Calculated properties

At the DFT-PBEsol level, Hg2Zn3S4Se (R3m) shows a unit cell volume (hexagonal axes) of 664.7 Å³, a number of atoms in the cell of 30 and a volume per atom of 22.16 Å³.
According to PBEsol+D3(BJ), trigonal CaCd2P2 (P-3m1) has a unit cell volume of 104.7 Å³ and a number of atoms in the cell of 5.
At the DFT-PBEsol level, tetragonal N3TaZr2 (I4/mmm) shows a unit cell volume of 135.9 Å³ and a number of atoms in the cell of 12.
At the PET-OMAD-S (machine-learned potential) level, trigonal Nb2Ru (P-3m1) shows a unit cell volume (6 atoms) of 96.05 Å³ and a volume per atom of 16.01 Å³.
According to MACE-MPA-0 (machine-learned potential), tetragonal Cu2GaInS4 (I-4) has a unit cell volume of 328.5 Å³, a number of formula units Z of 2 and a volume per atom of 20.53 Å³.
At the DFT-r2SCAN level, orthorhombic AsN3Nb3Ta (Pmm2) shows a unit cell volume of 100.2 Å³ and a number of atoms in the cell of 8.
At the DFT (LDA) level, orthorhombic gallium arsenate (Cmmm) shows a unit cell volume of 113.1 Å³ and a number of formula units Z of 2.
According to DFT-PBEsol, rhombohedral BiLi2O6Sb (R3) has a unit cell volume (hexagonal axes) of 330.1 Å³ and a number of formula units Z of 3.
At the RPBE level, tetragonal CuNiTiW (P4mm) shows a unit cell volume (Z = 1) of 56.25 Å³.
At the DFT-r2SCAN level, Fe2V2O7 (C2/m) shows a unit cell volume of 261.6 Å³ and a number of atoms in the cell of 22.
At the DFT-PBE level, trigonal Al2NP (P3m1) shows a unit cell volume of 61.04 Å³ and a number of formula units Z of 1.
At the rVV10 level, CBr2O4 (Pna21) shows a unit cell volume of 461.7 Å³, a number of atoms in the cell of 28 and a volume per atom of 16.49 Å³.
At the DFT-r2SCAN level, hexagonal AlHPRb (P6_3mc) shows a unit cell volume (Z = 2) of 173.8 Å³.
At the DFT-r2SCAN level, cubic Ag4AuCa (F-43m) shows a unit cell volume (24 atoms) of 472.1 Å³.
According to PET-OMat-S (machine-learned potential), orthorhombic CoMn6Pt5 (Pmmm) has a unit cell volume (12 atoms) of 174.5 Å³ and a volume per atom of 14.54 Å³.
According to MACE-MPA-0+D3(BJ) (machine-learned potential), monoclinic CdO6Sn2Zn (Cm) has a unit cell volume of 261.6 Å³ and a number of atoms in the cell of 20.